* L10 PtFe [P4/mmm]: PET-OMat-S (machine-learned potential) volume of the unit cell (2 atoms) 27.97 Å³